Computed values

Compound; Symmetry; Functional; Result; experiment
Ca2Ru2O7; Ima2, orthorhombic; r2SCAN meta-GGA; "E above hull 0.0 meV per atom; cohesive energy 5.31 eV/atom; mass per unit volume 4.91 g/cc"; -
Sr2Al2O5; Ima2, orthorhombic; r2SCAN meta-GGA; "E above hull 52 meV per atom; cohesive energy 5.99 eV/atom; mass per unit volume 4.59 g/cc"; -
C11H8BrHgI2N3O; C2/m, monoclinic; r2SCAN+rVV10; "E above hull 264 meV per atom; cohesive energy 4.75 eV/atom; mass per unit volume 3.17 g/cc; ΔHf (incl. SOC) -0.083 eV/atom"; -
hexagonal GeSb4Te7; P-3m1; r2SCAN+rVV10; "E above hull 2 meV per atom; cohesive energy 2.85 eV/atom; mass per unit volume 6.35 g/cc; ΔHf (incl. SOC) -0.108 eV/atom"; density 6.503 g/cm³ (trigonal, calculated from lattice parameters), formation enthalpy -135.32 kJ/mol (layered tetradymite-like, 298 K, silver-saturated, extrapolated from 455-505 K, EMF of galvanic cells)
NaAgIrF6; P-31c, trigonal; r2SCAN meta-GGA; "E above hull 11 meV per atom; cohesive energy 3.72 eV/atom; mass per unit volume 5.50 g/cc; ΔHf (incl. SOC) -1.933 eV/atom"; -
RbZn2NpCl8; R-3, rhombohedral; r2SCAN+U; "E above hull 47 meV per atom; mass per unit volume 3.59 g/cc"; -
C17H16Br2N2; P-1; r2SCAN+rVV10; "E above hull 248 meV per atom; cohesive energy 4.91 eV/atom; mass per unit volume 1.85 g/cc"; -
MgCr3(SO4)6; R3, rhombohedral; r2SCAN+U; "E above hull 16 meV per atom; mass per unit volume 2.95 g/cc"; -
Ba2MnO3; C2/c; r2SCAN+U; "E above hull 0.0 meV per atom; mass per unit volume 5.86 g/cc"; -
CaFeAmO4; Cmc21, orthorhombic; r2SCAN+U; "E above hull 76 meV per atom; mass per unit volume 7.46 g/cc; ΔHf (incl. SOC) -2.714 eV/atom"; -
Tl3CeBr6; P21/c, monoclinic; r2SCAN+U; "E above hull 27 meV per atom; mass per unit volume 5.44 g/cc"; -
Tl3PbCd2F9; P-3m1, trigonal; r2SCAN meta-GGA; "E above hull 40 meV per atom; cohesive energy 3.50 eV/atom; mass per unit volume 7.17 g/cc; ΔHf (incl. SOC) -2.163 eV/atom"; -
Sr2EuFeO5; Fmmm, orthorhombic; r2SCAN+U; "E above hull 67 meV per atom; mass per unit volume 6.01 g/cc"; -
Pb2(CN2)Br2; C2/m, monoclinic; r2SCAN+rVV10; "E above hull 0.0 meV per atom; cohesive energy 4.25 eV/atom; mass per unit volume 6.40 g/cc; ΔHf (incl. SOC) -0.383 eV/atom"; -
KIn2Sn2Br7; Imm2, orthorhombic; r2SCAN+rVV10; "E above hull 89 meV per atom; cohesive energy 2.89 eV/atom; mass per unit volume 4.03 g/cc; ΔHf (incl. SOC) -0.919 eV/atom"; -
CsNp2F7; Amm2, orthorhombic; r2SCAN+U; "E above hull 79 meV per atom; mass per unit volume 5.89 g/cc"; -
Cs2TlMo3F12; C2/m; r2SCAN+U; "E above hull 6 meV per atom; mass per unit volume 4.71 g/cc; ΔHf (incl. SOC) -2.780 eV/atom"; -
In2ZrF11; Ibam, orthorhombic; r2SCAN meta-GGA; "E above hull 81 meV per atom; cohesive energy 4.41 eV/atom; mass per unit volume 4.46 g/cc"; -
Sr2La2CuTi3O12; P4/mmm, tetragonal; r2SCAN+U; "E above hull 36 meV per atom; mass per unit volume 5.58 g/cc"; -
Rb2CrAgH6; P-3m1, trigonal; r2SCAN meta-GGA; "E above hull 47 meV per atom; cohesive energy 2.34 eV/atom; mass per unit volume 3.39 g/cc"; -
C7H5Cl2N3; P-1, triclinic; r2SCAN+rVV10; "E above hull 388 meV per atom; cohesive energy 4.81 eV/atom; mass per unit volume 1.71 g/cc"; -
RbNpCl2F6; Immm, orthorhombic; r2SCAN+rVV10; "E above hull 77 meV per atom; cohesive energy 4.17 eV/atom; mass per unit volume 3.52 g/cc; ΔHf (incl. SOC) -2.824 eV/atom"; -
C12H12I2N2Zn; C2/c, monoclinic; r2SCAN+rVV10; "E above hull 138 meV per atom; cohesive energy 4.78 eV/atom; mass per unit volume 2.39 g/cc; ΔHf (incl. SOC) -0.135 eV/atom"; -
Ba10N5AtBr4; R-3m; r2SCAN+rVV10; "E above hull 7 meV per atom; mass per unit volume 5.56 g/cc; ΔHf (incl. SOC) -1.422 eV/atom"; -
BaLa2TiN4; Cmcm, orthorhombic; r2SCAN meta-GGA; "E above hull 35 meV per atom; cohesive energy 5.71 eV/atom; mass per unit volume 5.89 g/cc"; -
C6H4Cu2N2S2; Ama2, orthorhombic; r2SCAN+rVV10; "E above hull 237 meV per atom; cohesive energy 4.94 eV/atom; mass per unit volume 2.53 g/cc"; -
SrTcO3; Imma, orthorhombic; r2SCAN meta-GGA; "E above hull 0.0 meV per atom; cohesive energy 5.74 eV/atom; mass per unit volume 6.27 g/cc"; -
SrGa2P2; R-3m, rhombohedral; r2SCAN meta-GGA; "E above hull 12 meV per atom; cohesive energy 3.64 eV/atom; mass per unit volume 4.29 g/cc"; -
SrZnO2 (strontium zincate); Pnma, orthorhombic; r2SCAN meta-GGA; "E above hull 0.0 meV per atom; cohesive energy 4.56 eV/atom; mass per unit volume 5.59 g/cc"; -
C12H23NO4; Cc, monoclinic; r2SCAN+rVV10; "E above hull 84 meV per atom; cohesive energy 4.43 eV/atom; mass per unit volume 1.29 g/cc"; -
hexagonal diamond elemental silicon; P63/mmc, hexagonal; r2SCAN meta-GGA; "E above hull 13 meV per atom; cohesive energy 4.65 eV/atom; mass per unit volume 2.31 g/cc"; Si (Fd-3m): cohesive energy 439 kJ/mol, or 4.55 eV per atom (enthalpy of atomization), density 2.3 g/cm³ (bulk)
CaTiO3 (calcium titanium oxide); Cmcm, orthorhombic; r2SCAN meta-GGA; "E above hull 12 meV per atom; cohesive energy 6.49 eV/atom; mass per unit volume 4.04 g/cc"; CaTiO3 (perovskite, Pnma): density 4.0439 g/cm³ (X-ray)